Computed values

At the r2SCAN level, Co3RuAg6Cu6 (Pm) (-0.5% uniaxial strain along [100]) (remark: doubtful) shows a strain energy of 0.126 meV per atom and an axial stress under uniaxial loading (tensile positive) of -0.730 GPa.
According to r2SCAN, TiVAs (Pnma) has a V–As nearest-neighbor distance of 2.46 Å and a Ti–As nearest-neighbor distance of 2.60 Å.
According to r2SCAN, NbGa3 (I4/mmm) has an avg. Bader vol. (Nb) of 15.8 Å3 and an avg. Bader vol. (Ga) of 15.6 Å3.
According to r2SCAN+rVV10, ordered Ga0.8Al0.2Sb (R3m) (600 K) has a median MFP of heat-carrying phonons of 270 nm, a median group velocity of heat-carrying phonons of 2.2 km s⁻¹ and a median relaxation time of heat-carrying phonons of 130 ps.
At the a learned potential level, amorphous Si18Ge12Te39.9Se30.1 shows a mass density ρm of 4.227 g/cm3, an atomic number density of 28.780 atoms/nm³ and an average CN of 2.627.
At the r2SCAN+rVV10 shifted to the HSE06 gap level, Er2CI2 (P-3m1) (remark: 4f levels left out) shows a calculated optical absorption onset relative to Eg of 0.56 eV, a photon energy hν at the 10 per micron onset of direct absorption of 1.63 eV, an absorption coefficient at 589 nm from direct transitions of 17 per μm and an ideal solar conversion efficiency of a 0.5 micron thick PV cell without phonon-assisted absorption of 17.3 %.
At the SG4 level, IrP (Pnma) shows an electronic density of states near the Fermi level (within about 0.4 eV) of 0.380 states/eV per atom.
According to HSE06, LuCu2GaS4 (I-4) has a min. optical phonon freq. at Γ (imag. as negative) of 62.60 cm^-1.
According to r2SCAN with HSE06 band edges, N on the O site in cristobalite-like BPO4 has a zero-phonon transition energy for electron capture by the q = 0 defect of 5.58 eV, a Franck–Condon shift for electron capture at charge 0 of 1.33 eV, an average vibrational quantum for electron capture by a centre of charge 0 of 120 meV, a lower bound on the electron–phonon coupling strength (Huang–Rhys S) for electron capture at defect charge 0 of 11.1, a classical barrier height Eb for radiationless electron capture at defect charge 0 of 3.39 eV and a peak emission energy Eem for electron capture at charge 0 (if radiative) of 4.25 eV.
At the HSE06 level, the In–vacancy pair in α-Ge shows a magnetic moment (q = 0) of 1 Bohr magnetons, a magnetic moment (q = -2) of 1 Bohr magnetons and a magnetic moment (q = -3) of 0 Bohr magnetons.
According to r2SCAN+rVV10, Sr(OH)2·H2O (Pmc21) has a first-order pressure coefficient of the electronic gap of 57.9 meV/GPa, a calculated derivative of the band gap with respect to ln V of -2.99 eV, a calculated volume deformation potential of the minimum direct band gap of -3.18 eV and an incompressibility K of 51.7 GPa.
At the r2SCAN level, Mn4Pd5Pt (C2/m) (remark: metallic, and in good metals electrons carry most of the heat) shows a bulk/shear modulus ratio of 2.31, a vl of 4.80 km s⁻¹, a transverse wave speed cT of 2.52 km s⁻¹, a vm of 2.81 km s⁻¹, a characteristic Debye temperature Θ of 341 K and a minimum lattice thermal conductivity of 0.91 W/m·K.
According to HSE06, a pair made of Zn on the Ga site and an In vacancy in CuAu-I ordered In0.5Ga0.5As (P-4m2) (long-range-ordered alloy) (remark: Zn_Ga–v_In(0) can rearrange into a lower defect; the host may rearrange around Zn_Ga–v_In(0); v_In can rearrange into a lower defect) has a pair binding energy (positive means attraction) for EF at the VBM of 1.00 eV, a pair binding energy (positive means attraction) for EF at midgap of 0.45 eV, a pair binding energy (positive means attraction) for EF at the CBM of -0.35 eV and a pair binding energy (positive means attraction) for neutral pair from neutral constituents of 1.00 eV.
According to HSE06, AcPaMo2O8 (I-4) has a calculated bandgap of 1.91 eV.
According to r2SCAN+U, MgNi2O4 (I41/a) has an electric field gradient (EFG) Vzz at magnesium nuclei of -0.035 ×10²¹ V/m², an absolute value of the nuclear quadrupole coupling constant of magnesium of 0.169 MHz, an electric field gradient (EFG) Vzz at nickel nuclei of -4.64 ×10²¹ V/m², an asymmetry parameter of the electric field gradient at Ni of 0.20, an absolute value of the nuclear quadrupole coupling constant of nickel of 18.2 MHz and a highest zero-field quadrupole resonance frequency of the Ni nuclei of 9.15 MHz.
According to r2SCAN+rVV10, VAsTe4 (C2/m) has a d ln M/d ln V of 0.33 and an incompressibility K of 26.4 GPa.
According to r2SCAN, LaPd2ZnAl (P4/nmm) has an electric field gradient (EFG) Vzz at lanthanum nuclei of 0.90 ×10²¹ V/m², an asymmetry parameter of the electric field gradient at La of 0.00, an absolute value of the nuclear quadrupole coupling constant of lanthanum of 4.49 MHz, a highest zero-field quadrupole resonance frequency of the La nuclei of 0.962 MHz, an electric field gradient (EFG) Vzz at zinc nuclei of 1.77 ×10²¹ V/m² and an asymmetry parameter of the electric field gradient at Zn of 0.00.
According to r2SCAN, LaAu3Ga2 (C2/m) has an interband imaginary permittivity ε″ at 3 eV of 9.3 and an interband imaginary permittivity ε″ at 5 eV of 7.7.
At the r2SCAN+rVV10 level, Rb2NaScBr6 (I4/m) shows an energy above the convex hull of 0.0 meV per atom, an atomization energy per atom of 3.57 eV atom⁻¹ and a D_calc of 3.75 g/cm3.
According to r2SCAN, SrZn2O3 (Cmc21) has a D_calc of 5.21 g/cm3, an energy relative to competing phases of 23 meV per atom and an atomization energy per atom of 4.28 eV atom⁻¹.
According to r2SCAN, RbO2H2F (P-421m) has an energy above the convex hull of 146 meV per atom, an atomization energy per atom of 3.36 eV atom⁻¹ and a D_calc of 2.91 g/cm3.
According to HSE06 with spin–orbit coupling, Bi3SbS6 (P21/m) has an intrinsic Seebeck coefficient at 600 K of -622 μV K⁻¹ and an intrinsic Seebeck coefficient at 900 K of -415 μV K⁻¹.
According to r2SCAN, NiBeSi (Pnma) has a K0 of 178 GPa.
At the r2SCAN+U level, Ni3Mn3Te2O16 (Cm) shows a saturation magnetisation μ_0M_s of 0.40 T.
At the GW (G₀W₀@r2SCAN) level, BaSnF6 (Fm-3m) (+0.8% biaxial strain in the (111) plane) shows a calculated lowest direct band-gap energy E_dir of 10.43 eV.
According to r2SCAN+rVV10, Ba19Se21 (P-1) has a ΔHf of -2.23 eV atom⁻¹.
At the r2SCAN level, Pt6AuSn (P4/mmm) shows an electric field gradient (EFG) Vzz at tin nuclei of -2.60 ×10²¹ V/m² and an asymmetry parameter of the electric field gradient at Sn of 0.00.
According to r2SCAN, InAlP2 (I-42d) has an a of 5.688 Å and a c lattice constant of 11.30 Å.
At the r2SCAN with HSE06 band edges level, an O vacancy in ordered Sr0.2Ca0.8O (C2/m) (Wyckoff position 2c at (0, 0, 0.5), growth conditions giving the defect its lowest formation energy) (remark: further charges may be stable) shows a formation energy in the +2 charge state with the Fermi level at the valence band maximum of -4.95 eV, a formation energy in the +1 charge state with the Fermi level at the valence band maximum of -2.65 eV and a formation energy in the 0 charge state with the Fermi level at the valence band maximum of 1.28 eV.
According to r2SCAN+rVV10, amorphous silicon-carbon-hydrogen (52 at.% Si, 23 at.% C and 25 at.% H, density 2.187 g/cm³) (remark: a learned potential made the glass; this method failed its lab check; its conductivities tend to be low) has a kAF (T = 300 K) of 0.660 W/m·K and an α(300 K) of 0.365 mm²/s.
According to r2SCAN+rVV10, Im-3m Na(100) on P4/nmm Ta2Se(001) has a separation work of 0.502 J/m², a shortest interatomic distance across the interface of 3.02 Å and a contact potential difference Φ(film) − Φ(substrate) of -1.04 eV.
At the r2SCAN level, CuFe2Rh3S8 (R3m) (300 K) shows a κL ∥ a (within one 100 nm grain) of 4.8 W/m·K, a b-axis lattice thermal conductivity of a single 100 nm grain of 4.8 W/m·K and a c-axis lattice thermal conductivity of a single 100 nm grain of 3.2 W/m·K.